At the DFT-r2SCAN level, CaMgSe2 (No. 160) shows a volume of the conventional unit cell (hexagonal axes, 12 atoms) of 280.6 Å³ and a volume per atom of 23.39 Å³.
According to DFT-PBEsol, Ti2V10CrMo3 (No. 47) has a volume of the conventional unit cell (Z = 1) of 217.6 Å³ and a volume per atom of 13.60 Å³.
According to MS0, BAl3N2P2 (No. 156) has a volume of the conventional unit cell (8 atoms) of 114.6 Å³.
According to DFT-r2SCAN, Ca4Zn3Si (Pmm2) has a volume of the conventional unit cell (Z = 1) of 205.6 Å³ and a volume per atom of 25.70 Å³.
According to vdW-DF3-opt2, BaSbBr (Pnma) has a volume of the conventional unit cell (12 atoms) of 416.3 Å³.
At the DFT (LDA) level, ZnPd2Ag (No. 225) shows a volume of the conventional unit cell (16 atoms) of 227.7 Å³.
According to optB88-vdW, Hf2ZrTe5Se (Cm) has a volume of the conventional unit cell of 555.3 Å³ and a number of atoms in the cell of 18.
According to AM05, Ca3BN3 (No. 123) has a volume of the conventional unit cell (Z = 1) of 101.1 Å³.
At the GFN1-xTB (tight binding) level, In7N2P4As (No. 160) shows a volume of the conventional unit cell (hexagonal axes, 42 atoms) of 1010 Å³.
According to r²SCAN+rVV10, Sr2SF2 (No. 139) has a volume of the conventional unit cell of 191.6 Å³, a number of formula units Z of 2 and a volume per atom of 19.16 Å³.
According to MACE-MPA-0 (machine-learned potential), GaBAl3O8 (No. 8) has a volume of the conventional unit cell (26 atoms) of 259.9 Å³.
According to DFT-PBE, TaRu2 (Fd-3m) has a volume of the conventional unit cell of 373.2 Å³ and a number of formula units Z of 8.
At the DFT-r2SCAN level, InGa2Sc3N6 (No. 38) shows a volume of the conventional unit cell (Z = 2) of 309.2 Å³.
At the WC level, LaPt2Si2 (No. 139) shows a volume of the conventional unit cell of 180.8 Å³ and a number of formula units Z of 2.
According to DFT-r2SCAN, NiPd4AlAs (No. 123) has a volume of the conventional unit cell of 102.9 Å³, a number of atoms in the cell of 7 and a volume per atom of 14.70 Å³.
At the HSE06+D3(BJ) level, ZrHf2S2Se4 (No. 156) shows a volume of the conventional unit cell (9 atoms) of 206.0 Å³.
At the optB88-vdW level, ReSTe (R3m) shows a volume of the conventional unit cell (hexagonal axes) of 196.0 Å³ and a number of atoms in the cell of 9.
According to DFT (LDA), CuPt-ordered InGaSb2 has a volume of the conventional unit cell (hexagonal axes) of 368.9 Å³ and a number of formula units Z of 3.
According to BEEF-vdW, CdHg3Te4 (No. 121) has a volume of the conventional unit cell of 608.9 Å³ and a number of formula units Z of 2.
According to DFT-r2SCAN, strontium perrhenate (No. 14) has a volume of the conventional unit cell of 806.5 Å³ and a number of atoms in the cell of 44.
According to CHGNet 0.3.0+D3(BJ) (machine-learned potential), double perovskite cesium sodium lanthanum chloride has a volume of the conventional unit cell (Z = 4) of 1324 Å³.
At the r²SCAN+rVV10 level, Ba3Te2O9 (No. 194) shows a volume of the conventional unit cell of 421.4 Å³, a number of formula units Z of 2 and a volume per atom of 15.05 Å³.
At the DFT-PBEsol level, YZn2AlGa (P2221) shows a volume of the conventional unit cell (20 atoms) of 354.1 Å³.
According to r²SCAN+rVV10, CsPrGaPS2 (Cmcm) has a volume of the conventional unit cell (Z = 4) of 712.6 Å³.
According to DFT-PBE, tantalum disilicide (No. 70) has a volume of the conventional unit cell of 354.9 Å³, a number of formula units Z of 8 and a volume per atom of 14.79 Å³.
According to DFT-HSE06, Hf3TaPd2Sb6 (No. 42) has a volume of the conventional unit cell of 1032 Å³ and a number of atoms in the cell of 48.
At the optB88-vdW level, MoWO5 (No. 107) shows a volume of the conventional unit cell of 251.2 Å³ and a number of atoms in the cell of 14.
At the DFT-r2SCAN level, Al4Ga3B3P8As2 (No. 8) shows a volume of the conventional unit cell (40 atoms) of 718.2 Å³.
According to r²SCAN+rVV10, Ruddlesden-Popper Ba2ZrO4 (I4/mmm) has a volume of the conventional unit cell (14 atoms) of 234.8 Å³.
At the DFT-r2SCAN level, TlOsO3 (No. 148) shows a volume of the conventional unit cell (hexagonal axes) of 517.8 Å³, a number of formula units Z of 6 and a volume per atom of 17.26 Å³.
At the r²SCAN+rVV10 level, Bi3AsSe2 (No. 15) shows a volume of the conventional unit cell of 656.2 Å³ and a number of atoms in the cell of 24.